Computed values

Crystal & Space group & Theory & Result \\
\hline
LiTl & #221 & r2SCAN & density 8.57 g/cm³; energy above competing phases -27 meV/atom; cohesive energy 2.08 eV/atom; states at Fermi level 0.33 per eV per atom \\
CdZn$_2$Se$_3$ & #36 & evGW0 from r²SCAN & least direct gap by evGW0 2.53 eV \\
ErGa$_2$ & #191 & r2SCAN & density 8.41 g/cm³; energy above competing phases -58 meV/atom; states at Fermi level 0.34 per eV per atom \\
Ti2TaC3 & P-3m1 & PET-OMAD-S (machine-learned potential) & volume 10.2 Å³/atom \\